First-principles data

- CuAl (Pm-3m): PBEsol, harmonic softest optical mode frequency at q = 0 in GGA-PBEsol (negative if unstable) 254 cm-1, GGA-PBEsol frequency of the top Gamma-point phonon excluding the LO shift 254 cm-1, lowest cell-doubling zone-boundary phonon frequency from PBEsol (imaginary frequencies given as negative) -56 cm-1, PBEsol minimum phonon frequency ω_min (negative if imaginary, otherwise set to 0) -56 cm-1, PBEsol highest phonon frequency ω_max 328 cm-1